Calculations on the scandium hafnium zirconium phosphide Sc2HfZrP4 (No. 10) with DFT-r2SCAN yield a 3d-projected local density of states at the Fermi level per eV per scandium atom of 0.41, a 5d-projected local density of states at the Fermi level per eV per hafnium atom of 0.62, a 4d-projected local density of states at the Fermi level per eV per zirconium atom of 0.82 and a 3p-projected local density of states at the Fermi level per eV per phosphorus atom of 0.11.
Calculations on the Y-Mg-Ga compound YMgGa (No. 189) with DFT-r2SCAN yield a 4d-projected local density of states at the Fermi level per eV per yttrium atom of 0.20, a 4s-projected local density of states at the Fermi level per eV per gallium atom of 0.001 and a 4p-projected local density of states at the Fermi level per eV per gallium atom of 0.075.